Calculated properties

Task: estimate the r²SCAN+rVV10 with independent particles and HSE06's gap, at long wavelengths result for Cu2ZnGeTe2S2 in C2.
Answer: zero-frequency birefringence at the independent-particle level 0.246 and zero-frequency IPA refractive index n(0) 3.15

Task: estimate the an independent-particle absorption spectrum (r²SCAN, shifted to HSE06's gap) result for Cu2GaAlSe2S2 in C2.
Answer: zero-frequency birefringence at the independent-particle level 0.010, polarization-dependent absorption edge shift 0.19 eV, zero-frequency IPA refractive index n(0) 2.57, ε$_{∞}$ (IPA) 6.61 and calculated absorption onset relative to the band gap 0.10 eV